{"compound": "IrPtRh2", "space_group": "P2/m", "method": "optB88-vdW", "cell volume [Å³]": 58.44, "number of atoms in the cell": 4, "volume per atom [Å³]": 14.61}
{"compound": "NaLiTaNbO6", "space_group": "R3", "method": "PBE", "cell volume (hexagonal axes) [Å³]": 350.5, "number of formula units Z": 3}
{"compound": "alpha-WB", "space_group": "I41/amd", "method": "PET-OMAD-S (machine-learned potential)", "unit cell volume (16 atoms) [Å³]": 164.6, "volume per atom [Å³]": 10.29}
{"compound": "YSeF", "space_group": "P4/nmm", "method": "mBEEF", "conventional cell volume (6 atoms) [Å³]": 107.7}
{"compound": "γ-CsPbI3", "method": "optB88-vdW", "conventional cell volume [Å³]": 943.0, "number of formula units Z": 4, "volume per atom [Å³]": 47.15}
{"compound": "Hf2SnSe6", "space_group": "C2/m", "method": "HSE06+D3", "conventional cell volume (Z = 2) [Å³]": 471.2}
{"compound": "damiaoite (PtIn2)", "method": "r2SCAN", "unit cell volume (12 atoms) [Å³]": 262.7}
{"compound": "VPt4", "space_group": "I4/m", "method": "HSE06", "volume of the unit cell (Z = 2) [Å³]": 146.1, "volume per atom [Å³]": 14.61}